Simulation summary

BaSnS2 in Pm / r2SCAN and r2SCAN+rVV10 / highest polar longitudinal frequency: 338 cm-1
V2Te2O9 in Fdd2 / r2SCAN / highest polar longitudinal frequency: 1009 cm-1
Cu2ZrTeSeS in C2/m / r2SCAN / highest polar longitudinal frequency: 327 cm-1
R-Nb2O5 in C2/m / r2SCAN / highest polar longitudinal frequency: 988 cm-1
ZnB2C8N8 in P-3m1 / r2SCAN and r2SCAN+rVV10 / highest polar longitudinal frequency: 2344 cm-1
PtSe2 in R-3m / r2SCAN and r2SCAN+rVV10 / highest polar longitudinal frequency: 230 cm-1
WMo2O6 in P42/mnm / r2SCAN+U and PBEsol+U / highest polar longitudinal frequency: 753 cm-1
SrGeIrO6 in P-31c / r2SCAN and HSE06 / highest polar longitudinal frequency: 716 cm-1
V2O5 in C2/m / r2SCAN / highest polar longitudinal frequency: 1108 cm-1
pyrite-type SnO2 in Pa-3 / r2SCAN / highest polar longitudinal frequency: 693 cm-1
Cs3VO(CO3)(O2)2 in Cm / r2SCAN / highest polar longitudinal frequency: 1607 cm-1
perovskite CuSeO3 in Pnma / r2SCAN and HSE06 / highest polar longitudinal frequency: 844 cm-1
AgCuZnF6 in P-31c / r2SCAN and HSE06 / highest polar longitudinal frequency: 486 cm-1
RbBa2(N3)5 in P2/c / r2SCAN / highest polar longitudinal frequency: 2208 cm-1
NdSe2 in P2_1/c / r2SCAN and r2SCAN+rVV10 / highest polar longitudinal frequency: 204 cm-1
Cs2Ag2ZrTe4 in C222 / r2SCAN and r2SCAN+rVV10 / highest polar longitudinal frequency: 237 cm-1